Simulation summary

compound  space group  system  functional  remark  result
BaB2GeO6  R-3  +1.5% uniaxial strain along [0001]  DFT (r2SCAN)  -  lowest Γ-point phonon frequency excluding acoustic modes (imaginary reported as negative) 101.9 1/cm; average ε∞ 3.088; polarization-averaged long-wavelength refractive index 1.757; extraordinary minus ordinary refractive index -0.084
Ca2Pd(PO4)2  C2/m, monoclinic  -  DFT (r2SCAN)  -  static dielectric constant 13.6
MgZnAl6  Amm2, orthorhombic  -  DFT (r2SCAN)  -  modulus of rigidity 35.6 GPa; E 93.2 GPa; Poisson's coefficient ν 0.31; ρ 3.17 g/cc; modulus of hydrostatic compression 80.6 GPa; universal anisotropy index A^U 0.23
KPN2  I-42d, tetragonal  -  DFT (r2SCAN)  -  closest P–N contact distance 1.63 Å; closest K–N contact distance 2.75 Å
Ca3ScAlSiS8  P2_1/m, monoclinic  -  hybrid DFT (HSE06)  -  calculated band gap 3.38 eV
interface of InGaAs (87.5% In) with In0.25Al0.75As0.4375Sb0.5625 on In0.625Al0.375As(001)  -  -  HSE06 with spin–orbit coupling  -  conduction band step from In0.875Ga0.125As to In0.25Al0.75As0.4375Sb0.5625 1.19 eV; valence band step from In0.25Al0.75As0.4375Sb0.5625 to In0.875Ga0.125As -0.124 eV; calculated bandgap of In0.875Ga0.125As 0.362 eV; calculated bandgap of In0.25Al0.75As0.4375Sb0.5625 1.43 eV
aluminum antimonide (110) contacted by iridium  -  -  r2SCAN with HSE06 band edges  this method failed a lab check: a barrier's change between two contacts on one III–V crystal; this method failed a lab check: a barrier's change between two nitrides or other such compounds on Si or Ge  Schottky barrier to the conduction band 1.02 eV; Schottky barrier to the valence band 0.55 eV
In2GaAs3  I-4m2  -  r2SCAN+rVV10  -  root-mean-square displacement of In along one axis at 0 K 0.041 Å; root-mean-square displacement of Ga along one axis at 0 K 0.045 Å; root-mean-square displacement of As along one axis at 0 K 0.042 Å